Q: What does r2SCAN meta-GGA give for BVO (space group Pbcn, No. 60)?
A: The EST (electron) is 0.61 eV, the electron polaron level below the CBM is 1.55 eV and the E_CBM − E_level for an electron self-trapped on vanadium is 1.55 eV.

Task: estimate the r2SCAN meta-GGA result for RbCsTe2O2F10 (space group P1, No. 1).
Answer: EST (electron) 1.48 eV and electron polaron level below the CBM 3.43 eV